Task: estimate the RPBE result for monoclinic Ni₄B₃ (remark: on (11−2)).
Answer: electrochemical double layer capacitance per unit area at the RPBE level 16.8 μF/cm² and RPBE potential of zero charge U_PZC 0.09 V